Computed values

Q: What does r2SCAN meta-GGA give for orthorhombic Ag2HgGeS2Te2 [Fmm2, orthorhombic] (on the lattice of Ag2HgSnS2Te2)?
A: The near-Fermi-level density of states (DOS, window half-width ≈ 0.2 eV) is 0.064 states/eV per atom.

Task: estimate the optB88-vdW result for hexagonal NbTiCN [P-6m2, hexagonal].
Answer: near-Fermi-level density of states (DOS, window half-width ≈ 0.2 eV) 0.470 states/eV per atom

Task: estimate the HSE06 hybrid DFT result for tetragonal V2CrCu [P4/mmm, tetragonal].
Answer: near-Fermi-level density of states (DOS, window half-width ≈ 0.2 eV) 0.621 states/eV per atom, ⟨v_F⟩ 3.669 10⁵ m/s, shear modulus (VRH average) 75.67 GPa, Young's modulus E in the Hill approximation 203.4 GPa, second-order elastic constant C11 332.6 GPa and second-order elastic constant C12 144.9 GPa

Q: What does r2SCAN+SOC give for SrPdCd4 [P-6m2]?
A: The near-Fermi-level density of states (DOS, window half-width ≈ 0.2 eV) is 0.501 states/eV per atom.